## beta-dimolybdenum nitride
RPA on RPBE's orbitals, for r²SCAN+rVV10's lowest face results
E_surf (RPA): 2.18 J/m2